Calculated properties

crystal, symmetry, functional, remark, theoretical band gap [eV]
KMgP3O9, R3, DFT-HSE06, -, 7.51
Pr3Cu3Sb4, I-43d, DFT-HSE06, 4f levels left out, 0.45